Pd$_8$Zn$_2$S (palladium zinc sulfide) in Immm
functional: r²SCAN
volume-normalized absorption cross section of a small nanosphere in water (400–700 nm): 17 μm²/μm³
volume-normalized absorption cross section of a small nanosphere in water (700–1350 nm): 5.0 μm²/μm³

sudovikovite (platinum diselenide)
functional: r2SCAN+rVV10
DOS at the Fermi level: 0.081 per eV per atom

Ca$_2$BiMnO$_6$ (calcium bismuth manganese oxide) in Cmc2$_1$
functional: r2SCAN+U
Ca-projected ⟨ω$_{ph}$⟩: 209 1/cm
Bi-projected ⟨ω$_{ph}$⟩: 115 1/cm
Mn-projected ⟨ω$_{ph}$⟩: 362 1/cm
O-projected ⟨ω$_{ph}$⟩: 400 1/cm

RbVSe2 in Fddd
functional: PBEsol+DMFT
maximum long-time d-shell magnetic moment in the paramagnetic phase: 0.984 μ_B
max. instantaneous d moment: 1.963 μ_B

intermetallic LaNiCu$_2$(001) surface in P$\bar{1}$, 6.0 Å thick film
functional: r2SCAN+rVV10
surface energy γ: 1.52 J/m²

Hf6FeIn2 in P-62m
functional: r²SCAN
principal component of the electric field gradient at the iron site: 8.26 ×10²¹ V/m²
EFG asymmetry (Fe): 0.01
principal component of the electric field gradient at the indium site: 16.4 ×10²¹ V/m²
EFG asymmetry (In): 0.01
In NQCC (absolute value): 306 MHz
highest nuclear quadrupole resonance frequency of indium: 51.0 MHz

intermetallic Mn$_2$Pt$_3$Zn in P4/mmm
functional: r²SCAN
net magnetization: 0.00 μB per atom

GeO$_{12}$S$_3$Zn in R3c
functional: r²SCAN
ε(0): 6.9